Simulation summary

According to GGA-PBEsol, AuB4 (R-3m) has a (ρλ)_c of 13.04 10⁻¹⁶ Ω m².

At the GGA-PBEsol level, BaP2Ta2 (I4/mmm) shows a (ρλ)_c of 29.56 10⁻¹⁶ Ω m².

According to r²SCAN, HfNi2Si2 (I4/mmm) (+2% strain applied along the [001] axis) has a (ρλ)_c of 7.110 10⁻¹⁶ Ω m², a total energy per atom referenced to zero strain of 2.817 meV atom⁻¹ and a uniaxial stress (+ tensile, − compressive) of 3.477 GPa.

At the r²SCAN level, AlCaLu2O (P4/mmm) shows a (ρλ)_c of 20.87 10⁻¹⁶ Ω m².

According to GGA-PBEsol, Cu2GeLaSn (I4mm) has a (ρλ)_c of 14.40 10⁻¹⁶ Ω m².

According to GGA-PBEsol, C2HfMo2N (P3m1) has a (ρλ)_c of 151.0 10⁻¹⁶ Ω m².

According to r²SCAN, SnW (P6/mmm) has a (ρλ)_c of 8.515 10⁻¹⁶ Ω m².

At the GGA-PBEsol level, AgGaGe2Sr (I-4m2) shows a (ρλ)_c of 29.15 10⁻¹⁶ Ω m².